Computed values

Calculations on electron transport in La2Te4O11 (space group No. 15) with r2SCAN with spin–orbit coupling yield a thermopower S with 1e+18 carriers/cm³ at 900 K of -759 uV/K, a thermopower S with 1e+19 carriers/cm³ at 900 K of -561 uV/K, a thermopower S with 1e+20 carriers/cm³ at 900 K of -363 uV/K and a thermopower S with 1e+21 carriers/cm³ at 900 K of -170 uV/K.